DFT results

* Ni5CuZn2 (Pbam, orthorhombic): r2SCAN calculated band gap 0.00 eV
* cubic Laves phase CaRh2: r2SCAN stiffness coefficient c11 190 GPa, stiffness coefficient c12 111 GPa, stiffness coefficient c44 60.5 GPa
* KTlTcBr6 (P-31c, trigonal): r²SCAN+rVV10 shifted to the HSE06 gap calculated absorption threshold measured from the band-gap energy 0.20 eV, optical absorption edge at 10 μm⁻¹ (direct transitions only) 2.52 eV, α_dir(589 nm) 0.00 per μm, photovoltaic efficiency limit of a 0.5 μm film from direct optical transitions 13.5 %
* WSSe monolayer (S side down) contacted by Nb2CS2: r²SCAN+rVV10 with HSE06 band edges (remark: this method failed a lab check: a barrier's change between two contacts, against spectra) Schottky barrier height for electrons 1.49 eV, Schottky barrier height for holes 0.441 eV
* Al3CrO6 (P-31c, trigonal): r²SCAN+U E_f -3.09 eV per atom
* IrF5 (C2/c, monoclinic): r²SCAN+rVV10 Weiss temperature -73 K
* Ca2Mg3Ir2Ga (Cm): r2SCAN spectral width of the hyperbolic regime 0.00 eV, mean imaginary part of the interband dielectric function from 800 to 2500 nm 38
* Sc3Pd12In (P4/mmm): r2SCAN unscreened plasma frequency 3.91 eV, RMS Fermi velocity 3.78 ×10⁵ m/s, interconnect figure of merit ρλ 14.0 ×10⁻¹⁶ Ω m², smallest principal plasma frequency 3.16 eV, largest principal value of ωp 4.24 eV, electrical resistivity times electron mean free path (ρ·λ) for transport along the best axis 12.3 ×10⁻¹⁶ Ω m²
* orthorhombic LaGaO3(100)/cubic Ge(110): r²SCAN+rVV10 interface separation energy 1.49 J m-2, shortest distance across the interface 1.95 Å, interface dipole potential step ΔV -2.02 eV
* LiTaO2 (R3m): HSE06 valence band complexity factor Nv*K* from HSE06 1.0, smallest principal hole effective mass (HSE06) 0.57 mₑ, HSE06-calculated hole mass mh along the highest-mass direction 1.07 mₑ, assured hole Fermi surface complexity factor (HSE06) 1.0, assured DOS mass md* for holes from HSE06 0.68 mₑ
* double perovskite Ba2ScTaO6 (Fm-3m, cubic), Ti_Ta, in the growth that favours it most: r²SCAN with HSE06 band edges midgap formation energy -0.69 eV
* TmCoSi (Pnma): r2SCAN ρλ along the worst axis 38.1 ×10⁻¹⁶ Ω m²
* Mg31InGe16 (I-43m): B3LYP atomic volume 22.1 A^3/atom
* Ba3YPd2O9 (P-3m1, trigonal): r2SCAN Pd atomic magnetic moment μ(Pd) 0.16 μB
* Pb3Ti2O7 (Cmc21), (100) surface, atoms: as cut, against: water: r²SCAN+rVV10 surface semilocal IP 4.87 eV, CBM depth below vacuum (semi-local functional) 2.25 eV
* U4Re7Si6 (Im-3m): r2SCAN E_f -0.48 eV per atom